Computed values

At the PET-OMat-S (machine-learned potential) level, a S atom occupying a Te lattice site in La5InTe4 [I4/m, #87] (1 in 16) shows an energy of substitution of -0.74 eV.
According to r2SCAN, ScIn3S6 [P21/m, #11] (at 300 K) has a lattice thermal conductivity (κ_l) along [100] of 1.2 W/mK, a lattice thermal conductivity along [010] of 1.5 W/mK and a phonon thermal conductivity parallel to c of 0.75 W/mK.
According to r2SCAN, Ti6MoCo5 [Immm, #71] has a Ti–Co nearest-neighbor distance of 2.57 Å and a Ti–Mo nearest-neighbor distance of 2.62 Å.
At the r2SCAN level, CaNi4As2 [R-3m, #166] shows a density of states at the Fermi level of 0.64 per eV per atom.
At the r2SCAN level, Rb2POF5 [I4mm, #107] shows a formation energy relative to the convex hull of 47 meV atom⁻¹, a cohesive energy of the solid of 4.19 eV per atom and a theoretical density of 3.48 g/cm³.
At the r²SCAN+rVV10 level, KMg4As3 [R-3m, #166] shows a ΔH_f of -0.79 eV per atom.
According to r2SCAN, MgZrNi2Bi2 [I-42d, #122] has a largest longitudinal component of the piezoelectric stress tensor in any direction of 0.06 C/m2, a max. longitudinal piezo coefficient d of 0.6 pC/N, a maximum shear piezoelectric response d_shear of 2.0 pC/N, an absolute hydrostatic piezoelectric constant d_h of 0.0 pC/N, a largest longitudinal piezoelectric voltage constant of 2.1 mV m/N and a square of the maximum thickness-mode electromechanical coupling factor of 0.0 %.
According to Stillinger-Weber (force field), Cd2Zn2Se3Te [P3m1, #156] has a volume per atom of 26.4 Å³/atom.
According to r2SCAN, BaMnP2S8 [P-3, #147] (at 600 K) has a κ_lat of 0.80 W/mK, a lattice thermal conductivity without isotope scattering of 0.80 W/mK, a lattice thermal conductivity at a crystallite size of 100 nm of 0.74 W/mK, a lattice thermal diffusivity of 0.43 mm²/s, a C_V/V of 1.84 MJ/(m³ K) and a heat-capacity-weighted phonon–phonon linewidth in per cent of frequency of 6.8.
At the r²SCAN+rVV10 level, amorphous Ge39Se61 (remark: a learned potential made the glass) shows a mass per unit volume of 4.45 g/cm³.
According to SOGGA, BaCuAl6 [P4/mmm, #123] has a lowest zone-centre optic mode frequency (negative when imaginary) of 90.17 cm⁻¹.
At the HSEsol level, Ba16Ag15Sb15PH [Amm2] shows a magnetization M of 0.00 μB per atom.
At the r2SCAN level, LaBiO3 [R3c, #161] shows an EFG V_zz (La) of 18.3 ×10²¹ V/m², a η_Q(La) of 0.00, a magnitude of C_Q(La) of 91.3 MHz, a highest pure quadrupole resonance frequency of lanthanum of 19.6 MHz, an EFG V_zz (Bi) of -48.2 ×10²¹ V/m² and a η_Q(Bi) of 0.00.
In the lab, Cs2S2O6 (P63mc) shows a refractive index of 1.5438 (at 589 nm, along c). At the r²SCAN shifted to the HSE06 gap level, Cs2S2O6 [P63mc, #186] shows a refractive index n (λ → ∞) of 1.60, a high-frequency dielectric constant of 2.55, a refractive index at 589 nm of 1.61, a double refraction at long wavelengths of 0.005, a birefringence value (Δn) at λ = 589 nm of 0.001 and a V_d of 58.
According to r2SCAN, PdPtBi [C2/m, #12] has a magnitude of C_Q(Bi) of 85.6 MHz and a highest pure quadrupole resonance frequency of bismuth of 13.6 MHz.
At the r2SCAN level, SrCa2V2O8 [R-3, #148] shows a bulk modulus B of 99 GPa.
According to r²SCAN+U, NbVO4 [I41md, #109] has a slope of E_g versus pressure of -11.5 meV/GPa, a theoretical change in band gap per unit volumetric strain of 2.56 eV, a theoretical hydrostatic deformation potential of the lowest direct gap (dE/d ln V) of 2.44 eV, a d(log moment)/d(log volume) of 0.13 and a modulus of hydrostatic compression of 222 GPa.
At the r2SCAN level, WAl5 [P6322, #182] (remark: without LO-TO splitting) shows a highest phonon wavenumber at q = 0 (without LO–TO splitting) of 422 cm⁻¹.
According to r2SCAN, Cu2PtGa [F-43m, #216] has a theoretical band gap E_g of 0.00 eV.
According to HSE06, LaSbO3 [Pnma, #62] has a theoretical smallest valence-to-conduction band separation at the same k-point of 2.04 eV, a theoretical density of 6.15 g/cm³ and a formation energy with respect to competing phases of 186 meV atom⁻¹.
At the PBEsol level, ordered Mg0.75Cd0.25O [C2/m, #12] shows a lowest zone-centre optic mode frequency (negative when imaginary) of 140.7 cm⁻¹, a mean high-frequency relative permittivity of 3.936, an isotropic average of the lattice thermal conductivity tensor at room temperature of 7.276 W/mK, a κ_l,avg (300 K, no isotope scattering) of 7.457 W/mK and a n_avg (long-wavelength limit, mean over directions) of 1.984.
At the r²SCAN shifted to the HSE06 gap level, Cs2TcF7 [C2/c, #15] shows an optical absorption edge at 1 μm⁻¹ (direct transitions only) of 6.10 eV, a theoretical absorption edge offset above E_g of 2.21 eV, an optical absorption edge at 10 μm⁻¹ (direct transitions only) of 6.50 eV, a direct absorption coefficient at 589 nm of 0.00 per μm and an ideal PCE at 0.5 μm absorber thickness (direct transitions only) of 0.0 %.
At the r2SCAN level, PtSnS4 [C2/m, #12] shows a r2SCAN E_g w/o SOC of 1.41 eV.
According to r²SCAN+rVV10, SrCaTe2 [P4/mmm] (at 300 K) has a percentage ratio of third-order to harmonic forces under classical thermal sampling of 19, a four-phonon percentage of the total scattering rate of heat-carrying phonons of 12 and a percentage of κ_lat carried by phonon coherences of 1.